Simulation summary

| Formula | Symmetry | Case | Method | Remark | Result |
|---|---|---|---|---|---|
| α-quartz SiO2 | P3_221 | S_O–H_i center | DFT (r2SCAN) | - | binding energy of the complex for S_O (q = 0) + H_i (q = +1) -> (S_O–H_i) (q = +1) (energy released on pairing) 0.40 eV; binding energy of the complex for S_O (q = 0) + H_i (q = -1) -> (S_O–H_i) (q = -1) (energy released on pairing) 0.57 eV |
| monoclinic InGaZnO4 | P2/m | F_O–N_O center, atomically ordered alloy | PBE0 | F_O–N_O(+4) may not be converged; the host may rearrange around N_O(+3); N_O(+3) may not be converged | binding energy of the complex for F_O (q = +1) + N_O (q = +3) -> (F_O–N_O) (q = +4) (energy released on pairing) -1.51 eV |
| 4H-SiC | P6_3mc | B_C–V_Si center | hybrid DFT (HSE06) | B_C–v_Si can rearrange into a lower defect; v_Si(-4) may not be converged; v_Si can rearrange into a lower defect | binding energy of the complex for Fermi energy at the conduction band edge (energy released on pairing) -0.33 eV |
| 2H-AlN | - | Sc_Al–Ti_Al center | hybrid DFT (HSE06) | - | binding energy of the complex for Sc_Al (q = 0) + Ti_Al (q = +1) -> (Sc_Al–Ti_Al) (q = +1) (energy released on pairing) 0.07 eV; binding energy of the complex for Sc_Al (q = 0) + Ti_Al (q = 0) -> (Sc_Al–Ti_Al) (q = 0) (energy released on pairing) 0.09 eV; binding energy of the complex for Sc_Al (q = 0) + Ti_Al (q = -1) -> (Sc_Al–Ti_Al) (q = -1) (energy released on pairing) 0.25 eV |
| monoclinic HfO2 | - | La_Hf–W_Hf center | hybrid DFT (HSE06) | - | binding energy of the complex for La_Hf (q = 0) + W_Hf (q = +2) -> (La_Hf–W_Hf) (q = +2) (energy released on pairing) 0.39 eV; binding energy of the complex for La_Hf (q = -1) + W_Hf (q = +2) -> (La_Hf–W_Hf) (q = +1) (energy released on pairing) 0.73 eV; binding energy of the complex for La_Hf (q = -1) + W_Hf (q = +1) -> (La_Hf–W_Hf) (q = 0) (energy released on pairing) 0.42 eV; binding energy of the complex for La_Hf (q = -1) + W_Hf (q = 0) -> (La_Hf–W_Hf) (q = -1) (energy released on pairing) 0.16 eV; binding energy of the complex for La_Hf (q = -1) + W_Hf (q = -1) -> (La_Hf–W_Hf) (q = -2) (energy released on pairing) 0.03 eV |
| ordered Hf0.5Zr0.5O2 | Pc | Y_Zr–Y_Zr center, atomically ordered alloy | PBE0 | - | binding energy of the complex for Y_Zr (q = 0) + Y_Zr (q = 0) -> (Y_Zr–Y_Zr) (q = 0) (energy released on pairing) 0.74 eV; binding energy of the complex for Y_Zr (q = -1) + Y_Zr (q = -1) -> (Y_Zr–Y_Zr) (q = -2) (energy released on pairing) -0.17 eV |
| tetragonal HfSiO4 | I4_1/amd | Al_Si–B_Si center | DFT (r2SCAN) | Al_Si–B_Si can rearrange into a lower defect | binding energy of the complex for Al_Si (q = -1) + B_Si (q = +1) -> (Al_Si–B_Si) (q = 0) (energy released on pairing) 0.30 eV; binding energy of the complex for Al_Si (q = -1) + B_Si (q = 0) -> (Al_Si–B_Si) (q = -1) (energy released on pairing) 0.01 eV; binding energy of the complex for Al_Si (q = -1) + B_Si (q = -1) -> (Al_Si–B_Si) (q = -2) (energy released on pairing) -0.26 eV |
| wurtzite GaN | - | B_Ga–V_Ga center | DFT (r2SCAN) | B_Ga–v_Ga can rearrange into a lower defect | binding energy of the complex for B_Ga (q = 0) + V_Ga (q = +1) -> (B_Ga–V_Ga) (q = +1) (energy released on pairing) 0.46 eV; binding energy of the complex for B_Ga (q = 0) + V_Ga (q = 0) -> (B_Ga–V_Ga) (q = 0) (energy released on pairing) 0.40 eV; binding energy of the complex for B_Ga (q = 0) + V_Ga (q = -1) -> (B_Ga–V_Ga) (q = -1) (energy released on pairing) 0.42 eV; binding energy of the complex for B_Ga (q = 0) + V_Ga (q = -2) -> (B_Ga–V_Ga) (q = -2) (energy released on pairing) 0.43 eV; binding energy of the complex for B_Ga (q = 0) + V_Ga (q = -3) -> (B_Ga–V_Ga) (q = -3) (energy released on pairing) 0.39 eV |
| monoclinic ZrO2 | - | Mg_Zr–Nb_Zr center | hybrid DFT (HSE06) | the host may rearrange around Mg_Zr–Nb_Zr(+1) | binding energy of the complex for Mg_Zr (q = 0) + Nb_Zr (q = +1) -> (Mg_Zr–Nb_Zr) (q = +1) (energy released on pairing) 0.13 eV |
| monoclinic Ga2O3 | - | C_O–Ga_i center | hybrid DFT (HSE06) | - | binding energy of the complex for Fermi energy at mid-gap (energy released on pairing) -0.22 eV; binding energy of the complex for Fermi energy at the conduction band edge (energy released on pairing) 2.84 eV; binding energy of the complex for neutral defects (energy released on pairing) 3.56 eV |
| diamond cubic Si | - | Zn_Si–Na_i center | DFT (r2SCAN) | - | binding energy of the complex for Zn_Si (q = -1) + Na_i (q = +1) -> (Zn_Si–Na_i) (q = 0) (energy released on pairing) 0.81 eV; binding energy of the complex for Zn_Si (q = -2) + Na_i (q = +1) -> (Zn_Si–Na_i) (q = -1) (energy released on pairing) 1.12 eV |
| zinc-blende GaAs | - | Te_As–V_Ga center | hybrid DFT (HSE06) | v_Ga can rearrange into a lower defect | binding energy of the complex for Fermi energy at the valence band edge (energy released on pairing) 0.71 eV; binding energy of the complex for Fermi energy at mid-gap (energy released on pairing) 1.41 eV; binding energy of the complex for Fermi energy at the conduction band edge (energy released on pairing) 1.43 eV; binding energy of the complex for neutral defects (energy released on pairing) 2.06 eV |